DFT results

We ran r²SCAN on Al2Mn3Zr (P4/mmm) and found that its calculated energy gap is 0.00 eV.
We ran r²SCAN+rVV10 with HSE06 band edges on magnesium-site lithium in AgInMg2Te4 (I-42m) (at the chemical potential limit most favorable to the defect) and found that its ΔHf (EF = E_VBM + Eg/2) is 0.21 eV.
We ran MACE-MPA-0 (machine-learned potential) on Al2Fe9In (P-3m1) (remark: without LO-TO splitting) and found that its top zone-centre optical mode is 297 cm^-1.
We ran r²SCAN on BiCa5Pd2 (I4/mcm) and found that its Pd 4d orbital occupancy per atom is 9.7, its Pd 4d-band center vs. EF (occupied states) is -2.97 eV, its Bi 6s orbital occupancy per atom is 1.9, its Bi 6s-band center vs. EF (occupied states) is -11.03 eV, its Bi 6p orbital occupancy per atom is 4.9 and its Bi 6p-band center vs. EF (occupied states) is -2.52 eV.
We ran r²SCAN on Mg2S4Zr (P4122) and found that its bandgap (r2SCAN, SOC not included) is 1.87 eV.
We ran r²SCAN on Ag2Mn2NpS6 (C2/m) and found that its convex hull distance ΔE_hull is 26 meV/atom, its cohesion energy is 4.06 eV/atom and its ρ is 5.49 g/cm^3.
When the LaMg2P2 (10-12) surface (P-3m1) is calculated with r²SCAN, the surface energy σ is 0.80 J/m2.
We ran r²SCAN+SOC on MgTiNi2Sb2 (I-42d) (remark: The undoped crystal's own electrons and holes change the coefficient by 10 μV/K or more up to 10¹⁹ per cm³ at 600 K and up to 10²⁰ at 900 K, and the second set's often at heavier doping and lower temperature too. Those values hang on the gap, and on giving electrons and holes the same relaxation time. HSE06 gives these bands a gap of 0.54 eV) and found that its undoped a-axis Seebeck coefficient at room temperature is -115 μV/K, its undoped a-axis Seebeck coefficient at 600 K is -28 μV/K, its undoped a-axis Seebeck coefficient at 900 K is 22 μV/K, its Sc (undoped, 300 K) is 717 μV/K, its Sc (undoped, 600 K) is 357 μV/K and its Sc (undoped, 900 K) is 246 μV/K.
When AgO3Y (Pbcm) is calculated with r²SCAN, the second-order elastic constant C44 is 52.3 GPa, the second-order elastic constant C55 is 18.7 GPa and the second-order elastic constant C66 is 73.0 GPa.
We ran r²SCAN+rVV10 on As2Sr3 (Pnma) (temperature: 600 K) and found that its phonon thermal conductivity (κph) is 0.86 W/m·K, its lattice thermal conductivity κl in the absence of isotopic disorder is 0.86 W/m·K, its lattice thermal conductivity κL for 100 nm grains is 0.78 W/m·K, its thermal diffusivity due to phonons is 0.66 mm²/s, its constant-volume volumetric heat capacity ρc_v is 1.30 MJ/(m³ K) and its anharmonic linewidth/frequency (heat-capacity-weighted, %) is 4.1.
We ran r²SCAN+rVV10 on struvite-type KMgAsO4·6H2O and found that its convex hull distance ΔE_hull is 22 meV/atom, its cohesion energy is 3.86 eV/atom and its ρ is 2.14 g/cm^3.
When AgCl6Na2Tl (R3) is calculated with PBEsol, the formation energy is -1.14 eV/atom.
We ran r²SCAN+SOC on Ra4SeTe3 (Cmmm) and found that its VB spin splitting is 0.00 meV, its valence-band spin-splitting strength αv is 0.00 eV Å, its CB spin splitting is 0.00 meV and its conduction-band spin-splitting coefficient α is 0.00 eV Å.
We ran r²SCAN+rVV10 on Ba8K2O10 (P1) and found that its compression modulus is 51 GPa.
When FePd2Zr6 (P-62m) is calculated with r²SCAN, the real permittivity ε′ at 633 nm is -5.8 and the absorptive part ε2 of the complex permittivity for 633 nm light is 23.
We ran r²SCAN on PdCu4Si (C2/m) and found that its second-order elastic constant C44 is 86.5 GPa, its second-order elastic constant C55 is 57.5 GPa, its second-order elastic constant C66 is 52.5 GPa, its second-order elastic constant C15 is 25.5 GPa, its second-order elastic constant C25 is 15.1 GPa and its second-order elastic constant C35 is -56.0 GPa.
We ran r²SCAN+rVV10 on Cu3AlAs2 (C2/m) and found that its formation energy is -0.17 eV/atom.
We ran r²SCAN+U on CuFeO7V2 (C2) and found that its convex hull distance ΔE_hull is 12 meV/atom and its ρ is 4.18 g/cm^3.
When GaRhY2 (P21/m) is calculated with r²SCAN, the L* value is 78, the CIELAB a* is -1, the CIE b* is 7 and the colour coordinate C* (CIELAB) is 7.
When CuLa3O2S3 (Pnma) is calculated with r²SCAN, the second-order elastic constant C11 is 176 GPa, the second-order elastic constant C12 is 39.7 GPa, the second-order elastic constant C13 is 56.2 GPa, the second-order elastic constant C22 is 181 GPa, the second-order elastic constant C23 is 63.4 GPa and the second-order elastic constant C33 is 137 GPa.
We ran PBEsol on Cu2Mg2Y (I4/mmm) (same cell size and shape as Mg2YPd2) and found that its softest optical mode frequency at q = 0 (negative if unstable) is 111.1 cm^-1.
We ran HSE06+D3 on PbB4O7 (Pmn21) and found that its formation energy is -2.37 eV/atom. Measurements on it find a formation enthalpy of -2858 kJ/mol (298 K).
We ran MACE-MPA-0 (machine-learned potential) on SnYZn (P63/mmc) (+0.5% biaxial strain parallel to (0001)) and found that its strain energy per atom is 0.299 meV/atom and its ⟨σ∥⟩ (tension positive) is 0.414 GPa.
When Al2In3Sb5 (I-4m2) is calculated with r²SCAN, the softest optical mode frequency at q = 0 (negative if unstable) is 37.49 cm^-1, the direction-averaged lattice contribution to the thermal conductivity at room temperature is 11.51 W/m·K, the basal-plane (⊥ c) lattice thermal conductivity at room temperature is 13.44 W/m·K and the average κL at room temperature (isotopically pure) is 11.61 W/m·K.
When the IrPtSi2Zr2 (100) surface (Pmn21) (5.8 Å slab) is calculated with SCAN+rVV10, the DOS near EF (about ±0.2 eV) is 0.785 states/eV per atom.
When Co3SiTe4 (I-42m) is calculated with PBEsol, the ρ is 6.486 g/cm^3, the mean NN distance is 2.438 Å, the cell length a is 5.664 Å, the c is 11.42 Å and the avg. NN distance at the Co site (4 neighbors) is 2.414 Å.
When Ag5Pt (Cm) is calculated with r²SCAN (remark: metallic, and in good metals electrons carry most of the heat), the bulk-to-shear modulus ratio is 3.57, the longitudinal sound velocity is 3.75 km s⁻¹, the transverse sound velocity is 1.69 km s⁻¹, the mean sound velocity vm is 1.91 km s⁻¹, the TD is 222 K and the minimum lattice thermal conductivity is 0.60 W/m·K.
We ran r²SCAN on MoRh5Zr6 (Cmmm) and found that its absorptive part of the interband relative permittivity at 3 eV is 16 and its absorptive part of the interband relative permittivity at 5 eV is 14.
We ran r²SCAN+D3(BJ) on F2O6P2Te (P-3) (+1% biaxial strain parallel to (0001)) and found that its softest optical mode frequency at q = 0 (negative if unstable) is 16.30 cm^-1.
When the AsB4P2Sb (010) surface (Cm) (8.4 Å slab) is calculated with HSE06, the calculated energy gap is 1.14 eV.
We ran r²SCAN on B4CaW (P6/mmm) and found that its real permittivity ε′ at 633 nm is -0.97 and its absorptive part ε2 of the complex permittivity for 633 nm light is 13.
We ran r²SCAN+rVV10 on Ba2PtSe (R-3m) (temperature: 300 K) and found that its ω at 50% κph accumulation is 40 cm^-1 and its ω at 90% κph accumulation is 90 cm^-1.